First-principles data

Crystal  Space group  System  Functional  Remark  Result
La3Ni2  No. 167  -  r²SCAN  -  energy above hull 47 meV/atom; cohesive energy 4.40 eV/atom; states at Fermi level 0.69 per eV per atom; unenhanced Sommerfeld coefficient 8.15 mJ/(mol K²); density 6.53 g/cm³
TiNiAs  No. 194  with the lattice vectors of HfNiAs  PBEsol+DMFT  -  electronic heat capacity coefficient γ 9.351 mJ/(mol K²)
MoFe4Rh  No. 216  -  r²SCAN  -  energy above hull 173 meV/atom; cohesive energy 4.89 eV/atom; states at Fermi level 0.79 per eV per atom; unenhanced Sommerfeld coefficient 11.10 mJ/(mol K²); density 9.27 g/cm³
amorphous BaTiO3  -  -  r²SCAN+rVV10  a learned potential made the glass  vibrational entropy at 300 K 2.92 k_B per atom; zero-point energy 61.2 meV/atom